Computed values

We ran r2SCAN+rVV10 on Tl₂DyBiSe₄ (thallium dysprosium bismuth selenide) in P2/m, No. 10 and found that its energy of formation is -1.05 eV per atom.
When PdAuGa₃ intermetallic in Immm, No. 71 is calculated with r2SCAN, the energy of formation is -0.33 eV per atom.
When Ag₂Cu₇ intermetallic in Immm, No. 71 is calculated with HSE06, the energy of formation is 0.05 eV per atom.
When LaVMn₂ intermetallic in R3̄m, No. 166 is calculated with r2SCAN, the energy of formation is 0.05 eV per atom.